Calculated properties

Formula, Symmetry, Theory, Result
MgCdSe2, P4/mmm, rev-vdW-DF2, volume of the unit cell (4 atoms) 88.11 Å³
CoNiSi2, Pmn21, GGA-PBE, unit cell volume (8 atoms) 95.70 Å³; volume per atom 11.96 Å³
rock salt LaP, Fm3̄m, GGA-PBE, cell volume V (Z = 4) 223.1 Å³
orthorhombic AgZnAu₄Cd₂Ba₂, C222, r²SCAN, unit cell volume (Z = 2) 493.9 Å³